Calculated properties

orthorhombic Sc3SeS2 (No. 70) by r²SCAN => logarithmic average phonon frequency ω_log 17.7 meV, clean-limit London penetration depth (r2SCAN) 83 nm, ξ_clean (r²SCAN) 95 nm, relative width of the superconducting gap distribution on the Fermi surface (r2SCAN functional) 44 %, r2SCAN product λ⟨ω²⟩ of EPC constant and mean square phonon frequency 259 meV²
tetragonal Be4BC (No. 123) by GGA-PBEsol => logarithmic average phonon frequency ω_log 55.8 meV, London penetration depth λ_L in the clean limit 38 nm, clean-limit coherence length 1168 nm, λ⟨ω²⟩ 1588 meV²